Simulation summary

[PBE] MgCdZn2Te4 [Pm]: volume of the unit cell = 257.4 Å³, number of formula units Z = 1